Computed values

compound	space group	theory	unit cell volume (10 atoms) [Å³]	volume per atom [Å³]
tetragonal barium palladium germanide (BaPdGe3)	I4mm	MS0	214.4	21.44